Sc2SbSe [R-3m] by HSE06 => elastic constant C13 57.33 GPa, elastic constant C33 127.7 GPa, elastic constant C44 64.35 GPa, Poisson's ratio (Hill average) 0.244, longitudinal speed of sound in a polycrystal 5.181 km/s, transverse speed of sound in a polycrystal 3.014 km/s
Li2AgInCl6 [R3] by PBEsol => elastic constant C13 22.78 GPa, elastic constant C33 49.71 GPa, elastic constant C44 8.18 GPa, Poisson's ratio (Hill average) 0.357, longitudinal speed of sound in a polycrystal 3.610 km/s, transverse speed of sound in a polycrystal 1.703 km/s
Al8NP7 [P-4m2] by PBEsol => elastic constant C13 72.51 GPa, elastic constant C33 134.2 GPa, elastic constant C44 65.02 GPa, Poisson's ratio (Hill average) 0.276, Vickers hardness (empirical estimate) 7.493 GPa, longitudinal speed of sound in a polycrystal 8.071 km/s
Sr2H2O2ClBr [P3m1] by PBEsol => elastic constant C13 21.60 GPa, elastic constant C33 61.68 GPa, elastic constant C44 10.85 GPa, Poisson's ratio (Hill average) 0.322, longitudinal speed of sound in a polycrystal 4.051 km/s, transverse speed of sound in a polycrystal 2.076 km/s
KIrS2 [R3m] by PBEsol => elastic constant C13 40.80 GPa, elastic constant C33 97.60 GPa, elastic constant C44 29.38 GPa, Poisson's ratio (Hill average) 0.277, longitudinal speed of sound in a polycrystal 4.570 km/s, transverse speed of sound in a polycrystal 2.537 km/s
CrPt4NiP [P4/mmm] by PBEsol => elastic constant C13 183.8 GPa, elastic constant C33 318.7 GPa, elastic constant C44 74.32 GPa, largest spin moment on one atom 2.724 μB, Poisson's ratio (Hill average) 0.350, longitudinal speed of sound in a polycrystal 4.711 km/s
Cs3RbNa2As2 [P3m1] by PBEsol => elastic constant C13 8.76 GPa, elastic constant C33 11.05 GPa, elastic constant C44 9.61 GPa, Poisson's ratio (Hill average) 0.246, longitudinal speed of sound in a polycrystal 2.425 km/s, transverse speed of sound in a polycrystal 1.407 km/s